When Cs2Sn3I8 (#12) is calculated with DFT-HSE06, the unit cell volume (26 atoms) is 1318 Å³. We ran vdW-DF on Pd4Ag5 (#12) and found that its unit cell volume is 321.1 Å³, its number of atoms in the cell is 18 and its volume per atom is 17.84 Å³. We ran BEEF-vdW on TaSi3Ge4 (#215) and found that its unit cell volume (8 atoms) is 187.9 Å³. We ran DFT-HSE06 on Li3CuH4 (#121) and found that its unit cell volume is 144.8 Å³ and its number of formula units Z is 2. We ran DFT-HSE06 on Ba3MgTe4 (#221) and found that its conventional cell volume (Z = 1) is 322.1 Å³ and its volume per atom is 40.27 Å³. When ordered Mg0.5Zn0.5S0.5Te0.25Se0.25 (#6) is calculated with DFT-r2SCAN, the volume of the conventional unit cell (8 atoms) is 193.3 Å³ and the volume per atom is 24.16 Å³. When Ti2BSn (P63/mmc) is calculated with DFT-PBEsol, the cell volume V is 124.5 Å³ and the number of formula units Z is 2. We ran DFT-PBE on HfCuGa (#187) and found that its volume of the unit cell (Z = 2) is 98.70 Å³.